Computed values

Compound  Space group  Method  Result
Ta2W3Ge  R-3m  MACE-MPA-0 (machine-learned potential)  conventional cell volume (hexagonal axes, 18 atoms) 302.9 Å³; volume per atom 16.83 Å³
InSeS  P21/c  r2SCAN+rVV10  conventional cell volume (12 atoms) 309.8 Å³